First-principles data

Q: What does r2SCAN+rVV10 give for PdBaP2 (space group Amm2)?
A: The mean Bader charge (Ba) is 1.36 e, the mean Bader charge (Pd) is -0.19 e and the mean Bader charge (P) is -0.59 e.

Q: What does r2SCAN+U give for MoScAc2O6 (space group P2_1/c)?
A: The mean Bader charge (Sc) is 2.06 e, the mean Bader charge (Ac) is 2.26 e, the mean Bader charge (Mo) is 1.91 e and the mean Bader charge (O) is -1.42 e.

Task: estimate the r²SCAN result for L10 manganese aluminum.
Answer: mean Bader charge (Mn) -0.50 e and mean Bader charge (Al) 0.50 e

Q: What does r²SCAN give for HfTiAs2 (space group P63mc)?
A: The mean Bader charge (Hf) is 1.70 e, the mean Bader charge (Ti) is 1.45 e and the mean Bader charge (As) is -1.57 e.

Q: What does r²SCAN give for Pd2RbO3 (space group R-3m)?
A: The mean Bader charge (Rb) is 0.87 e, the mean Bader charge (Pd) is 0.97 e and the mean Bader charge (O) is -0.94 e.

Task: estimate the r2SCAN+rVV10 result for Bi2HfCs2 (space group Ibam).
Answer: mean Bader charge (Cs) 0.72 e, mean Bader charge (Hf) 1.46 e and mean Bader charge (Bi) -1.45 e

Task: estimate the r2SCAN+rVV10 result for Ta3In2Te6 (space group R32).
Answer: mean Bader charge (In) 0.51 e, mean Bader charge (Ta) 1.21 e and mean Bader charge (Te) -0.77 e

Task: estimate the r2SCAN+U+rVV10 result for VO(OH)2 (oxovanadium(IV) hydroxide) (space group C2/c).
Answer: mean Bader charge (V) 2.18 e, mean Bader charge (O) -1.15 e and mean Bader charge (H) 0.64 e

Task: estimate the r²SCAN result for In9Ru4Y11 (space group Cmmm).
Answer: mean Bader charge (Y) 1.50 e, mean Bader charge (Ru) -1.71 e and mean Bader charge (In) -1.07 e

Q: What does r2SCAN+U give for CdPu4O12 (space group C2/m)?
A: The mean Bader charge (Cd) is 1.31 e, the mean Bader charge (Pu) is 2.69 e and the mean Bader charge (O) is -1.00 e.

Task: estimate the r²SCAN result for Pt6Pd5Co (space group Immm).
Answer: mean Bader charge (Co) 0.76 e, mean Bader charge (Pd) 0.10 e and mean Bader charge (Pt) -0.21 e

Q: What does r2SCAN+rVV10 give for C9H11CdClN6O (space group P-1)?
A: The mean Bader charge (Cd) is 1.31 e, the mean Bader charge (C) is 0.47 e, the mean Bader charge (O) is -1.25 e, the mean Bader charge (N) is -0.74 e, the mean Bader charge (H) is 0.08 e and the mean Bader charge (Cl) is -0.71 e.

Task: estimate the r2SCAN+rVV10 result for Na6ZnBr8 (space group Fm-3m).
Answer: mean Bader charge (Na) 0.87 e, mean Bader charge (Zn) 1.10 e and mean Bader charge (Br) -0.79 e

Task: estimate the r²SCAN result for Pt3IrSc4 (space group Pmmm).
Answer: mean Bader charge (Sc) 1.67 e, mean Bader charge (Ir) -1.74 e and mean Bader charge (Pt) -1.65 e

Q: What does r²SCAN give for Au2Cu4Sr3 (space group C2/m)?
A: The mean Bader charge (Sr) is 1.39 e, the mean Bader charge (Cu) is -0.47 e and the mean Bader charge (Au) is -1.14 e.

Task: estimate the r²SCAN result for La6C2O2N (space group C2/m).
Answer: mean Bader charge (La) 1.48 e, mean Bader charge (C) -2.01 e, mean Bader charge (O) -1.47 e and mean Bader charge (N) -1.82 e

Task: estimate the r²SCAN result for CaSi2 (calcium disilicide) (space group P6_3mc).
Answer: mean Bader charge (Ca) 1.36 e and mean Bader charge (Si) -0.68 e

Q: What does r²SCAN give for AlGa4Pt3Sr2 (space group P-4m2)?
A: The mean Bader charge (Sr) is 1.41 e, the mean Bader charge (Pt) is -1.43 e, the mean Bader charge (Ga) is 0.08 e and the mean Bader charge (Al) is 1.15 e.

Task: estimate the r²SCAN result for IrNi2Mo (space group Pnma).
Answer: mean Bader charge (Mo) 0.99 e, mean Bader charge (Ni) -0.09 e and mean Bader charge (Ir) -0.81 e

Task: estimate the r²SCAN result for Pd4AlSb (space group Pnma).
Answer: mean Bader charge (Pd) -0.60 e, mean Bader charge (Al) 1.91 e and mean Bader charge (Sb) 0.51 e

Q: What does r²SCAN give for AlZnPd4Zr2 (space group P-3m1)?
A: The mean Bader charge (Zr) is 1.77 e, the mean Bader charge (Pd) is -1.35 e, the mean Bader charge (Zn) is 0.24 e and the mean Bader charge (Al) is 1.61 e.

Q: What does r²SCAN give for ThCr2Si2-type KNi2Se2 (space group I4/mmm)?
A: The mean Bader charge (K) is 0.80 e, the mean Bader charge (Ni) is 0.39 e and the mean Bader charge (Se) is -0.79 e.

Task: estimate the r²SCAN result for Co3MnSb12 (space group R-3).
Answer: mean Bader charge (Mn) 0.47 e, mean Bader charge (Co) -0.22 e and mean Bader charge (Sb) 0.02 e

Task: estimate the r²SCAN result for Sn2Zr4CN (space group P-3m1).
Answer: mean Bader charge (Zr) 1.55 e, mean Bader charge (Sn) -1.02 e, mean Bader charge (C) -2.20 e and mean Bader charge (N) -1.98 e

Task: estimate the r²SCAN result for YNi2Ga3 (space group P6/mmm).
Answer: mean Bader charge (Y) 1.68 e, mean Bader charge (Ni) -0.55 e and mean Bader charge (Ga) -0.19 e

Task: estimate the r2SCAN+rVV10 result for MnN2S2 (space group P-1).
Answer: mean Bader charge (Mn) 1.34 e, mean Bader charge (N) -0.01 e and mean Bader charge (S) -0.66 e

Q: What does r²SCAN give for AlMgBa (space group C2/m)?
A: The mean Bader charge (Ba) is 1.09 e, the mean Bader charge (Mg) is 0.36 e and the mean Bader charge (Al) is -1.45 e.

Q: What does r²SCAN give for Zr2GaSrN4 (space group Cmcm)?
A: The mean Bader charge (Sr) is 1.49 e, the mean Bader charge (Ga) is 1.50 e, the mean Bader charge (Zr) is 2.16 e and the mean Bader charge (N) is -1.82 e.

Q: What does r²SCAN give for Sc5ZnS8 (space group F-43m)?
A: The mean Bader charge (Zn) is 0.97 e, the mean Bader charge (Sc) is 1.85 e and the mean Bader charge (S) is -1.28 e.

Q: What does r2SCAN+U give for MoV3Cs2F12 (space group R-3m)?
A: The mean Bader charge (Cs) is 0.95 e, the mean Bader charge (V) is 1.81 e, the mean Bader charge (Mo) is 2.17 e and the mean Bader charge (F) is -0.79 e.

Task: estimate the r²SCAN result for Pr4Si3S12 (space group R3c).
Answer: mean Bader charge (Pr) 2.02 e, mean Bader charge (Si) 2.71 e and mean Bader charge (S) -1.35 e

Task: estimate the r2SCAN+rVV10 result for Bi3GaBa2 (space group Pmm2).
Answer: mean Bader charge (Ba) 1.29 e, mean Bader charge (Ga) -0.34 e and mean Bader charge (Bi) -0.75 e